crystal; symmetry; method; remark; result
CsRbLi2HfSe4; P2; vdW-DF2; -; "conventional cell volume 295.6 Å³; number of atoms in the cell 9"
Na2PbSnCl6; R3; LDA; -; "unit cell volume (hexagonal axes) 785.9 Å³; number of atoms in the cell 30"
rhombohedral Ba₃Cr₂O₈; R3̄m, rhombohedral; BLYP; -; "unit cell volume (hexagonal axes, 39 atoms) 654.4 Å³; volume per atom 16.78 Å³"
orthorhombic Ag₅Al₄; Immm, orthorhombic; PBEsol; -; unit cell volume (18 atoms) 290.3 Å³
trigonal AsIn₂P; P3m1, trigonal; PBE; -; "unit cell volume 224.0 Å³; number of formula units Z 2; volume per atom 28.00 Å³"
monoclinic ISbTe; C2/m, monoclinic; r2SCAN+D3; -; conventional cell volume (Z = 4) 430.1 Å³
tetragonal Au₂MgTa; I4/mmm, tetragonal; r2SCAN; -; unit cell volume (8 atoms) 140.3 Å³
hexagonal Ca₃Si₇SrZn; P6̄m2, hexagonal; r2SCAN; -; "unit-cell volume 253.4 Å³; number of atoms in the cell 12"
orthorhombic InMg₃Rh₂; Cmmm, orthorhombic; r2SCAN; -; "unit cell volume (Z = 2) 203.5 Å³; volume per atom 16.96 Å³"
PdNiCu4; P4/mmm; EAM (force field); doubtful: it relaxed to a cell whose proportions differ from the given one's by over 8%; "unit cell volume 73.86 Å³; number of formula units Z 1; volume per atom 12.31 Å³"
rhombohedral K₃Mn₂O₈; R3̄m, rhombohedral; r2SCAN; -; conventional cell volume (hexagonal axes, Z = 3) 599.4 Å³
monoclinic IrO₅Sc₂; C2/c, monoclinic; r2SCAN; -; "unit cell volume 375.0 Å³; number of atoms in the cell 32; volume per atom 11.72 Å³"